compound	symmetry	theory	bulk modulus B0 [GPa]
N4TaTi4	I4/m	r2SCAN meta-GGA	270
GaLiMg6O8	P4/mmm	r2SCAN meta-GGA	163
Mo2NbTi	Fm-3m	r2SCAN meta-GGA	202
LaRuY2	Cmcm	r2SCAN meta-GGA	44
MgSeO3·2H2O	P2_1/c	r2SCAN meta-GGA	50
Au4GaGe3Sr2	P-4m2	r2SCAN meta-GGA	80
ScTi2Al4	I4/mmm	r2SCAN meta-GGA	105
NbS4W	Pm	r2SCAN+rVV10	57
Sm3AgN	Pm-3m	r2SCAN meta-GGA	82
Bi2CLa4	I4/mmm	r2SCAN+rVV10	56
AlAu2Sr2	Fdd2	DFT (PBEsol)	49
CuZn4	I4/m	r2SCAN meta-GGA	108
Y2Ir3PtAl4	P-4m2	r2SCAN meta-GGA	151
PbSnTe2	R-3m	r2SCAN+rVV10	46
C24H24B2O6	P-1	r2SCAN+rVV10	15
La3NiRh2Sn3	P-62m	r2SCAN meta-GGA	95